Computed values

1. MgGa₂TiO₆ (R3), conduction electrons: HSE06+SOC Seebeck coefficient at 300 K (doping 1e+18 per cm³) -785 μV/K, Seebeck coefficient at 300 K (doping 1e+19 per cm³) -587 μV/K, Seebeck coefficient at 300 K (doping 1e+20 per cm³) -389 μV/K, Seebeck coefficient at 300 K (doping 1e+21 per cm³) -197 μV/K